{"compound": "P4/nmm Ta2Se(001) on I4/mmm Pt2Si(101)", "method": "r²SCAN+rVV10", "W_sep [J m⁻²]": 0.886, "minimum distance across the interface d_min [Å]": 2.59, "Φ(Ta2Se) − Φ(Pt2Si) [eV]": -1.19}